According to PET-OMAD-S (machine-learned potential), CaZn2Cu4 (I4/mmm) has an elastic stiffness constant C44 of 29.29 GPa, a Poisson's ratio from the Hill-averaged bulk and shear moduli of 0.325, a speed of sound (longitudinal, polycrystalline) of 4.471 km/s, an aggregate shear-wave velocity V_S of 2.275 km/s and a θ_D^el of 313.2 K.
At the PET-MAD-S 1.6 (machine-learned potential) level, Lu2GeMoO8 (I-4, no. 82) shows a lowest optical-branch frequency at the BZ center (negative for an imaginary mode) of 92.00 1/cm.
According to PET-MAD-S 1.6 (machine-learned potential), ZnPt4La (P-6m2, no. 187) has a lowest optical-branch frequency at the BZ center (negative for an imaginary mode) of 41.02 1/cm.
According to DFT (r2SCAN), Bi2Ag2Ba (P4/nmm, no. 129) has an average energy of a set of vacancies of 0.72 eV.
At the r²SCAN+rVV10 level, ordered Hg0.5Zn0.5Se (Pnma, no. 62) shows an average volume per atom of 30 Å3/atom.
At the DFT (r2SCAN) level, RaK2F4 (I41/amd, no. 141) shows an energy spacing of the two uppermost valence bands of 0.00 eV.
At the r²SCAN+rVV10 level, the (0 0 1) surface plane of PuBr3-type dysprosium(III) chloride (top layer Cl, then DyCl) shows a surface energy per unit area of 0.3 J/m².
According to DFT (r2SCAN), Ru on Si's site in amorphous Si2N2O (mean over sites, Fermi level at the valence band's top, against hcp Ru and Si) (remark: the same calculation in HSE06 failed its lab check in oxides; a learned potential made the glass) has a defect formation energy (q = +2) of 5.96 eV, a defect formation energy (q = +1) of 5.33 eV, a defect formation energy (q = 0) of 5.87 eV, a defect formation energy (q = -1) of 7.46 eV and a defect formation energy (q = -2) of 10.50 eV.
According to r²SCAN+U shifted to the HSE06 gap, MnNa4O4 (P-1, no. 2) has a theoretical absorption threshold measured from the band-gap energy of 0.18 eV, a photon energy hν at the 10 per micron onset of direct absorption of 3.74 eV, an α at 589 nm (direct transitions only) of 0.00 per μm and a maximum theoretical PV efficiency for a 0.5-micrometer-thick absorber (direct absorption only) of 9.9 %.
At the DFT (r2SCAN) level, Sn7Co2Ba3 (Cmmm, no. 65) shows an average partial charge on barium by Bader partitioning of 1.17 e, an average partial charge on cobalt by Bader partitioning of -0.32 e and an average partial charge on tin by Bader partitioning of -0.41 e.
At the Boltzmann equation in the hybrid HSE06 level, β-aluminium titanate (Cmcm, no. 63) shows a proportion of lattice thermal conductivity due to interband phonon tunnelling at 300 K (Boltzmann transport, HSE06) of 8.00 %, a HSE06 lattice thermal conductivity along the least conductive direction at 300 K of 10.4 W m-1 K-1, a mode-averaged relative phonon linewidth ⟨Γ/ω⟩ (HSE06 + BTE, 300 K) of 2.80 % and a direction-averaged lattice thermal conductivity κ_lat at 300 K from the HSE06 phonon BTE of 11.43 W m-1 K-1. Measurements on it find a thermal conductivity of 2 W/(m K).
According to r²SCAN+rVV10, C4H14N2O7S2Zn (P-1, no. 2) has a C45 of -0.9 GPa, a C46 of -0.5 GPa and a C56 of -0.7 GPa.
At the r²SCAN+rVV10 with HSE06 band edges level, a Ge substitutional on P in AgP15 (P-1, no. 2) (Wyckoff site 2i, x = 0.37, y = 0.55, z = 0.63) shows an unpaired-spin count for q = 0 of 1 and an unpaired-spin count for q = -1 of 0.00.
According to r²SCAN shifted to the HSE06 gap, ScY3Na4O8 (R-3m, no. 166) has a photon energy hν at the 1 per micron onset of direct absorption of 6.21 eV, a theoretical absorption threshold measured from the band-gap energy of 0.33 eV, a photon energy hν at the 10 per micron onset of direct absorption of 6.40 eV, an α at 589 nm (direct transitions only) of 0.00 per μm and a maximum theoretical PV efficiency for a 0.5-micrometer-thick absorber (direct absorption only) of 0.0 %.
According to r²SCAN+rVV10, the TaC(100)–1L-ZrS2 interface has an unrelaxed work of separation W_sep of 1.258 J/m², a vertical distance between the monolayer and the surface of 2.672 angstrom, a contact work function of 3.644 eV and a ΔE_vac on adding the sheet of 1.557 eV.
At the r²SCAN+rVV10 shifted to the HSE06 gap level, YKGeS3 (P21/m, no. 11) shows a refractive index at 26° from [001] at a wavelength of 589 nm of 2.36, a 589 nm refractive index along an indicatrix axis inclined at 44° to a of 2.59 and a refractive index n along [010] at λ = 589 nm of 3.25.
At the DD-r²SCANH level, La2SrS2F4 (I4/mmm, no. 139) shows a theoretical widest DOS gap near the Fermi level E_F of 3.608 eV and a theoretical E_gap (HOMO-LUMO) of 3.608 eV.
At the r²SCAN+U level, V2Ti2Li3O8 (C2/m, no. 12) shows a largest on-site spin moment (sphere-integrated) of 1.94 Bohr magnetons.
At the DFT (r2SCAN) level, BaCuSeF (P4/nmm) shows a theoretical electronic band gap of 1.7 eV. As measured, it has a band gap of 3.0 eV (298 K, bulk sample, undoped).
At the r²SCAN+rVV10 level, the (0001) surface of TlTmS2 (R-3m) (ending in half a plane of Tl over S) (remark: 4f levels left out) shows a half the trace of the surface stress tensor (tensile positive) of 0.3 N/m.
At the r²SCAN+rVV10 level, CoSr2BON (P4/nmm, no. 129) shows an enthalpy of formation of -1.5 eV atom⁻¹.
According to DFT (r2SCAN), Zr4YN6 (Cmcm, no. 63) (remark: metallic, and in good metals electrons carry most of the heat) has a ratio of bulk modulus to shear modulus of 1.70, a P-wave velocity V_P of 7.80 km/s, a transverse sound velocity of 4.48 km/s, an average speed of sound of 4.97 km/s, a θ_Debye of 634 K and a theoretical minimum κ_L of 1.7 W m-1 K-1.
According to DFT (PBEsol), ReTi2N4 (P4/nmm, no. 129) has a net magnetic moment μ of 0.0 Bohr magnetons per atom.
According to r²SCAN+rVV10, NiSb2Te5 (R-3) has an average volume per atom of 31 Å3/atom.